Computed values

r²SCAN predicts that IrZn6 (No. 65) has an intraband plasma frequency of 5.27 eV, an rms Fermi velocity ⟨v_F²⟩^(1/2) of 7.33 ×10⁵ m/s, a figure of merit ρ0λ of 14.0 ×10⁻¹⁶ Ω m², a smallest principal plasma frequency of 4.32 eV, a ħω_p (max) of 6.05 eV and a resistivity × MFP along the best axis of 11.4 ×10⁻¹⁶ Ω m².

r²SCAN predicts that MgAg4Ga (No. 123) has an intraband plasma frequency of 7.64 eV, an rms Fermi velocity ⟨v_F²⟩^(1/2) of 12.2 ×10⁵ m/s, a figure of merit ρ0λ of 10.8 ×10⁻¹⁶ Ω m², a smallest principal plasma frequency of 7.58 eV, a ħω_p (max) of 7.75 eV and a resistivity × MFP along the best axis of 10.5 ×10⁻¹⁶ Ω m².

r²SCAN predicts that Sr2MgIr3Sn4 (No. 115) has an intraband plasma frequency of 3.94 eV, an rms Fermi velocity ⟨v_F²⟩^(1/2) of 4.73 ×10⁵ m/s, a figure of merit ρ0λ of 15.6 ×10⁻¹⁶ Ω m², a smallest principal plasma frequency of 2.62 eV, a ħω_p (max) of 4.46 eV and a resistivity × MFP along the best axis of 12.2 ×10⁻¹⁶ Ω m².

r²SCAN predicts that ZnGa3Al (No. 2) has an intraband plasma frequency of 9.02 eV, an rms Fermi velocity ⟨v_F²⟩^(1/2) of 13.2 ×10⁵ m/s, a figure of merit ρ0λ of 8.34 ×10⁻¹⁶ Ω m², a smallest principal plasma frequency of 7.73 eV, a ħω_p (max) of 10.07 eV and a resistivity × MFP along the best axis of 6.89 ×10⁻¹⁶ Ω m².

r²SCAN predicts that Ti2CrRu (No. 123) has an intraband plasma frequency of 4.82 eV, an rms Fermi velocity ⟨v_F²⟩^(1/2) of 3.93 ×10⁵ m/s, a figure of merit ρ0λ of 9.68 ×10⁻¹⁶ Ω m², a smallest principal plasma frequency of 4.34 eV, a ħω_p (max) of 5.04 eV and a resistivity × MFP along the best axis of 8.63 ×10⁻¹⁶ Ω m².

r²SCAN gives Sc4CoIr2Zn (No. 166) an intraband plasma frequency of 2.69 eV, an rms Fermi velocity ⟨v_F²⟩^(1/2) of 3.56 ×10⁵ m/s, a figure of merit ρ0λ of 26.9 ×10⁻¹⁶ Ω m², a smallest principal plasma frequency of 1.73 eV, a ħω_p (max) of 3.06 eV and a resistivity × MFP along the best axis of 21.3 ×10⁻¹⁶ Ω m².

r2SCAN+rVV10 predicts that Ba2HfAs3 (No. 63) has an intraband plasma frequency of 2.77 eV, an rms Fermi velocity ⟨v_F²⟩^(1/2) of 7.26 ×10⁵ m/s, a figure of merit ρ0λ of 52.9 ×10⁻¹⁶ Ω m², a smallest principal plasma frequency of 0.41 eV, a ħω_p (max) of 4.75 eV and a resistivity × MFP along the best axis of 18.7 ×10⁻¹⁶ Ω m².

r²SCAN gives ScAgInSn (No. 47) an intraband plasma frequency of 5.38 eV, an rms Fermi velocity ⟨v_F²⟩^(1/2) of 8.55 ×10⁵ m/s, a figure of merit ρ0λ of 15.1 ×10⁻¹⁶ Ω m², a smallest principal plasma frequency of 4.95 eV, a ħω_p (max) of 5.71 eV and a resistivity × MFP along the best axis of 12.6 ×10⁻¹⁶ Ω m².

r²SCAN gives Ti2Mn2IrPtAl2 (No. 115) an intraband plasma frequency of 1.89 eV, an rms Fermi velocity ⟨v_F²⟩^(1/2) of 2.35 ×10⁵ m/s, a figure of merit ρ0λ of 35.6 ×10⁻¹⁶ Ω m², a smallest principal plasma frequency of 1.68 eV, a ħω_p (max) of 1.99 eV and a resistivity × MFP along the best axis of 35.5 ×10⁻¹⁶ Ω m².

r²SCAN predicts that Pd9Ag2Sb (No. 123) has an intraband plasma frequency of 3.12 eV, an rms Fermi velocity ⟨v_F²⟩^(1/2) of 3.04 ×10⁵ m/s, a figure of merit ρ0λ of 19.1 ×10⁻¹⁶ Ω m², a smallest principal plasma frequency of 2.98 eV, a ħω_p (max) of 3.19 eV and a resistivity × MFP along the best axis of 18.3 ×10⁻¹⁶ Ω m².

r²SCAN gives Cu18Ga (R-3) an intraband plasma frequency of 7.39 eV, an rms Fermi velocity ⟨v_F²⟩^(1/2) of 9.24 ×10⁵ m/s, a figure of merit ρ0λ of 8.67 ×10⁻¹⁶ Ω m², a smallest principal plasma frequency of 7.03 eV, a ħω_p (max) of 7.57 eV and a resistivity × MFP along the best axis of 8.36 ×10⁻¹⁶ Ω m².

r²SCAN gives IrPtZn6 (No. 69) an intraband plasma frequency of 6.18 eV, an rms Fermi velocity ⟨v_F²⟩^(1/2) of 8.07 ×10⁵ m/s, a figure of merit ρ0λ of 10.9 ×10⁻¹⁶ Ω m², a smallest principal plasma frequency of 5.15 eV, a ħω_p (max) of 6.82 eV and a resistivity × MFP along the best axis of 9.19 ×10⁻¹⁶ Ω m².

r²SCAN predicts that Ag4AuAl (No. 65) has an intraband plasma frequency of 7.52 eV, an rms Fermi velocity ⟨v_F²⟩^(1/2) of 11.6 ×10⁵ m/s, a figure of merit ρ0λ of 10.6 ×10⁻¹⁶ Ω m², a smallest principal plasma frequency of 7.06 eV, a ħω_p (max) of 7.92 eV and a resistivity × MFP along the best axis of 9.59 ×10⁻¹⁶ Ω m².

r²SCAN predicts that YAl2Sn2 (No. 63) has an intraband plasma frequency of 5.01 eV, an rms Fermi velocity ⟨v_F²⟩^(1/2) of 6.87 ×10⁵ m/s, a figure of merit ρ0λ of 15.0 ×10⁻¹⁶ Ω m², a smallest principal plasma frequency of 4.29 eV, a ħω_p (max) of 5.44 eV and a resistivity × MFP along the best axis of 13.2 ×10⁻¹⁶ Ω m².

r²SCAN gives YMg3Co (No. 11) an intraband plasma frequency of 2.26 eV, an rms Fermi velocity ⟨v_F²⟩^(1/2) of 2.73 ×10⁵ m/s, a figure of merit ρ0λ of 29.4 ×10⁻¹⁶ Ω m², a smallest principal plasma frequency of 1.95 eV, a ħω_p (max) of 2.63 eV and a resistivity × MFP along the best axis of 23.0 ×10⁻¹⁶ Ω m².

r²SCAN predicts that Ti4RuAg (No. 123) has an intraband plasma frequency of 3.42 eV, an rms Fermi velocity ⟨v_F²⟩^(1/2) of 4.00 ×10⁵ m/s, a figure of merit ρ0λ of 17.5 ×10⁻¹⁶ Ω m², a smallest principal plasma frequency of 2.39 eV, a ħω_p (max) of 3.83 eV and a resistivity × MFP along the best axis of 13.8 ×10⁻¹⁶ Ω m².

r²SCAN gives Ba2AgIrO6 (No. 225) an intraband plasma frequency of 2.85 eV, an rms Fermi velocity ⟨v_F²⟩^(1/2) of 2.70 ×10⁵ m/s, a figure of merit ρ0λ of 24.9 ×10⁻¹⁶ Ω m² and a degree of transport spin polarisation of -84 %.

r²SCAN predicts that FeRh4Zn2Si (No. 123) has an intraband plasma frequency of 4.22 eV, an rms Fermi velocity ⟨v_F²⟩^(1/2) of 7.49 ×10⁵ m/s, a figure of merit ρ0λ of 22.1 ×10⁻¹⁶ Ω m², a smallest principal plasma frequency of 3.99 eV, a ħω_p (max) of 4.34 eV and a resistivity × MFP along the best axis of 20.4 ×10⁻¹⁶ Ω m².

r²SCAN predicts that HfNbNi14 (No. 123) has an intraband plasma frequency of 2.59 eV, an rms Fermi velocity ⟨v_F²⟩^(1/2) of 2.09 ×10⁵ m/s, a figure of merit ρ0λ of 21.1 ×10⁻¹⁶ Ω m², a smallest principal plasma frequency of 1.99 eV, a ħω_p (max) of 2.84 eV and a resistivity × MFP along the best axis of 18.9 ×10⁻¹⁶ Ω m².

r²SCAN predicts that Pt2Si (diplatinum silicide) (No. 189) has an intraband plasma frequency of 3.95 eV, an rms Fermi velocity ⟨v_F²⟩^(1/2) of 6.98 ×10⁵ m/s, a figure of merit ρ0λ of 22.5 ×10⁻¹⁶ Ω m², a smallest principal plasma frequency of 3.62 eV, a ħω_p (max) of 4.54 eV and a resistivity × MFP along the best axis of 16.7 ×10⁻¹⁶ Ω m².

r²SCAN predicts that ScMgPt2 (Fm-3m) has an intraband plasma frequency of 7.65 eV, an rms Fermi velocity ⟨v_F²⟩^(1/2) of 9.02 ×10⁵ m/s and a figure of merit ρ0λ of 7.89 ×10⁻¹⁶ Ω m².

r²SCAN gives Fe7Ge4 (Cmcm) an intraband plasma frequency of 2.04 eV, an rms Fermi velocity ⟨v_F²⟩^(1/2) of 1.92 ×10⁵ m/s, a figure of merit ρ0λ of 27.1 ×10⁻¹⁶ Ω m², a smallest principal plasma frequency of 1.56 eV, a ħω_p (max) of 2.45 eV and a resistivity × MFP along the best axis of 20.6 ×10⁻¹⁶ Ω m².

r²SCAN predicts that Sc3RuSi3 (C2/m) has an intraband plasma frequency of 2.39 eV, an rms Fermi velocity ⟨v_F²⟩^(1/2) of 3.04 ×10⁵ m/s, a figure of merit ρ0λ of 27.6 ×10⁻¹⁶ Ω m², a smallest principal plasma frequency of 2.16 eV, a ħω_p (max) of 2.70 eV and a resistivity × MFP along the best axis of 22.1 ×10⁻¹⁶ Ω m².

r2SCAN+rVV10 gives CsRb2ThI8 (No. 10) an intraband plasma frequency of 1.95 eV, an rms Fermi velocity ⟨v_F²⟩^(1/2) of 12.1 ×10⁵ m/s, a figure of merit ρ0λ of 156 ×10⁻¹⁶ Ω m², a smallest principal plasma frequency of 0.01 eV, a ħω_p (max) of 3.38 eV and a resistivity × MFP along the best axis of 52.1 ×10⁻¹⁶ Ω m².